DFT results

Task: estimate the PET-OMat-S (machine-learned potential) result for ZrNbAl₄ (space group F4̄3m) ((001) biaxial strain, ε = -0.5%).
Answer: minimum optical phonon frequency ω_min at the Γ point (imaginary modes negative) 136.2 cm-1

Q: What does r²SCAN+rVV10 give for Ge₂TiF₈ (space group C2/m)?
A: The calculated E_gap is 2.81 eV.

Task: estimate the DFT-r2SCAN result for DyAlO3 (space group Pnma).
Answer: clamped-ion dielectric permittivity ε(∞) 3.86, ε_ion 12.5, index of refraction 1.96, birefringence 0.035, normal-incidence reflectivity from ε_∞ 0.106 and electronic polarisability 5.91 Å³ per formula unit

Task: estimate the DFT-r2SCAN result for Ca₅Ag₂Al (space group I4/mcm).
Answer: nearest-neighbour spacing d(Ag–Ag) 2.80 angstrom, minimum calcium–silver bond distance d_min 3.17 angstrom and minimum calcium–aluminum bond distance d_min 3.36 angstrom

Task: estimate the r²SCAN+U+rVV10 result for pakhomovskyite (Co₃(PO₄)₂·8H₂O).
Answer: net magnetization 0.08 μB per atom

Task: estimate the r²SCAN+rVV10 result for BaO (space group P6₃/mmc).
Answer: O quadrupolar coupling constant C_Q (absolute value) 0.227 MHz and highest O NQR frequency 0.068 MHz

Q: What does DFT-r2SCAN give for FePt₈Ga₂ (space group C2/m)?
A: The absolute value of the spin moment μ_S at the Fe site (SOC included) is 3.46 Bohr magnetons and the total spin moment (SOC included) is 4.02 μB per formula unit.

Q: What does DFT-r2SCAN give for cuprorivaite (CaCuSi₄O₁₀)?
A: The minimum silicon–oxygen bond distance d_min is 1.59 angstrom, the minimum copper–oxygen bond distance d_min is 1.93 angstrom and the minimum calcium–oxygen bond distance d_min is 2.37 angstrom.